First-principles data

Q: What does r2SCAN give for LiMgRhGa (F-43m)?
A: The net magnetic moment is 0.00 μB per formula unit.

Task: estimate the HSE06 result for PrLiIn5 (P4/mmm) (remark: another spin order may be lower).
Answer: total spin moment 2.04 μB per formula unit

Q: What does r2SCAN+rVV10 give for NaCaP (Pnma)?
A: The magnetic moment per formula unit is 0.00 μB.

Task: estimate the r2SCAN+U result for NiCoFe4O8 (R3m).
Answer: magnetic moment 9.00 μB per formula unit

Task: estimate the PBE result for K2ZnSiO4 (Pc).
Answer: net magnetic moment 0.00 μB per formula unit

Q: What does r2SCAN give for Mn2Ni12P7 (P-6) (remark: the magnetic order is undecided)?
A: The magnetic moment is 6.55 μB/formula unit.

Q: What does r2SCAN give for MgTiPt2 (Fm-3m)?
A: The total magnetic moment is 0.00 μB/formula unit.

Q: What does r2SCAN give for ThRh2Si2 (I4/mmm)?
A: The net moment m per formula unit is 0.00 μB.

Task: estimate the revPBE result for Ru2Co3AgAl6 (P-3m1) (remark: another spin order may be lower).
Answer: total spin moment 1.11 μB per formula unit

Task: estimate the r2SCAN result for Mn3CoAs3 (Pnma).
Answer: total spin moment 12.21 μB/formula unit

Q: What does r2SCAN give for BaLuGaTaN3 (Cmcm)?
A: The magnetic moment per formula unit is 0.00 μB.

Q: What does HSE03 give for Ti2WCo3AlGe2 (Pm) (remark: another spin order may be lower)?
A: The total spin moment per formula unit is 2.93 μB.

Q: What does r2SCAN give for Ba2Ni3AgO6 (Fmmm) (remark: another spin order may be lower)?
A: The net moment per formula unit is 1.00 μB.

Task: estimate the r2SCAN result for cerium tritelluride (Cmcm) (remark: in its own antiferromagnetic order).
Answer: net magnetic moment 0.00 μB/formula unit

Q: What does PBE give for WVSeTe3 (P3m1) (remark: another spin order may be lower)?
A: The net magnetic moment is 0.85 μB per formula unit.

Task: estimate the r2SCAN result for Cu8Pt(BC4N4)7(CN)4 (P-42m) (remark: the magnetic order is undecided).
Answer: magnetic moment 0.69 μB/formula unit